Calculations on Zn$_{3}$Zr$_{3}$O in No. 227 with r2SCAN, harmonic, at constant volume yield a harmonic heat capacity at 298 K by r2SCAN of 161.0 J/(mol K).
Calculations on Co$_{2}$NiS$_{4}$ in No. 227 with r2SCAN meta-GGA yield a vibrational entropy (50 K) of 6.3 J/(mol K), a vibrational entropy (100 K) of 32.2 J/(mol K), a vibrational entropy (200 K) of 100.8 J/(mol K), a vibrational entropy (298 K) of 156.8 J/(mol K), a vibrational entropy (600 K) of 269.5 J/(mol K) and a vibrational entropy (1000 K) of 357.0 J/(mol K).
With r2SCAN, harmonic, we obtain for ThB$_{4}$ in No. 127 (element: Th) a ratio of the lowest phonon gap's upper edge to its lower (1 if there is no gap) by r2SCAN of 1.98, a zero-point energy by r2SCAN of 96.9 meV per atom, a vibrational entropy at 298 K by r2SCAN of 67.0 J/(mol K), a mean frequency of Th's vibrations by r2SCAN of 118 cm⁻¹, a mean force constant of Th by r2SCAN of 212 N/m and a root-mean-square displacement of Th along one axis at 0 K by r2SCAN of 0.0255 Å.
Calculations on CaGeTe$_{2}$ in No. 166 with r2SCAN+rVV10, quasi-harmonic to first order, at constant pressure, with the electrons' part, if any yield a heat capacity at constant pressure at 300 K by r2SCAN of 102.4 J/(mol K).
Calculations on ZnNi$_{12}$Hf$_{3}$ in No. 123 with r2SCAN meta-GGA yield an energy above hull of 17 meV/atom, a cohesive energy of 5.17 eV/atom, a states at Fermi level of 0.26 per eV per atom, an unenhanced Sommerfeld coefficient of 9.8 mJ/(mol K²), a density of 11.11 g/cm³ and a formation energy with spin-orbit coupling of -0.396 eV/atom.
With r2SCAN+rVV10, we obtain for non-crystalline In$_{0.3}$Zn$_{0.29}$Sn$_{0.27}$Ge$_{0.14}$O$_{x}$ (remark: a learned potential made the glass) a vibrational entropy at 300 K of 2.57 k_B per atom and a zero-point energy of 65.0 meV/atom.
With r2SCAN meta-GGA, we obtain for Hf$_{2}$PS in No. 160 an energy above hull of 159 meV/atom, a cohesive energy of 6.17 eV/atom, a states at Fermi level of 0.57 per eV per atom, an unenhanced Sommerfeld coefficient of 5.40 mJ/(mol K²), a density of 9.88 g/cm³ and a formation energy with spin-orbit coupling of -1.400 eV/atom.
With PBEsol+DMFT, we obtain for AgCo$_{4}$Nb in No. 216 an electronic heat capacity coefficient γ of 43.932 mJ/(mol K²).
Calculations on NiCoB$_{2}$ in No. 11 with a learned potential, harmonic, on a structure that the potential relaxed and DFT didn't yield a ratio of the lowest phonon gap's upper edge to its lower (1 if there is no gap) by a learned potential of 1.43, a zero-point energy by a learned potential of 74.4 meV per atom and a vibrational entropy at 298 K by a learned potential of 64.4 J/(mol K).
With r2SCAN meta-GGA, we obtain for La$_{3}$Sr$_{3}$Ge$_{4}$ in No. 38 an energy above hull of 80 meV/atom, a cohesive energy of 4.03 eV/atom, a states at Fermi level of 0.21 per eV per atom, an unenhanced Sommerfeld coefficient of 4.9 mJ/(mol K²) and a density of 5.31 g/cm³.
With r2SCAN meta-GGA, we obtain for AlGaCu$_{2}$S$_{4}$ in No. 121 an isochoric heat capacity (50 K) of 44.0 J/(mol K), an isochoric heat capacity (100 K) of 95.2 J/(mol K), an isochoric heat capacity (200 K) of 153.6 J/(mol K), an isochoric heat capacity (298 K) of 176.0 J/(mol K), an isochoric heat capacity (600 K) of 192.8 J/(mol K) and an isochoric heat capacity (1000 K) of 196.8 J/(mol K).
Calculations on orthorhombic Cu1 K1 Nd2 S4 in Cmcm with r2SCAN meta-GGA yield a vibrational entropy (50 K) of 32.0 J/(mol K), a vibrational entropy (100 K) of 96.8 J/(mol K), a vibrational entropy (200 K) of 203.2 J/(mol K), a vibrational entropy (298 K) of 276.0 J/(mol K), a vibrational entropy (600 K) of 410.4 J/(mol K) and a vibrational entropy (1000 K) of 511.2 J/(mol K).
Calculations on C11b PdTi$_{2}$ with r2SCAN, harmonic yield a ratio of the lowest phonon gap's upper edge to its lower (1 if there is no gap) by r2SCAN of 1.1, a zero-point energy by r2SCAN of 34.7 meV per atom and a vibrational entropy at 298 K by r2SCAN of 93.0 J/(mol K).
Calculations on Mo$_{5}$Ti$_{2}$ in No. 139 with PBEsol+DMFT yield an electronic heat capacity coefficient γ of 14.560 mJ/(mol K²).
Calculations on In$_{6}$Au$_{4}$K in No. 187 with r2SCAN meta-GGA yield an energy above hull of 7 meV/atom, a cohesive energy of 2.97 eV/atom, a states at Fermi level of 0.31 per eV per atom, an unenhanced Sommerfeld coefficient of 8.0 mJ/(mol K²), a density of 9.82 g/cm³ and a formation energy with spin-orbit coupling of -0.343 eV/atom.
With r2SCAN meta-GGA, we obtain for Pd$_{12}$Sc$_{3}$Sb in No. 123 an energy above hull of 3 meV/atom, a cohesive energy of 4.74 eV/atom, a states at Fermi level of 0.36 per eV per atom, an unenhanced Sommerfeld coefficient of 13.6 mJ/(mol K²), a density of 10.07 g/cm³ and a formation energy with spin-orbit coupling of -0.749 eV/atom.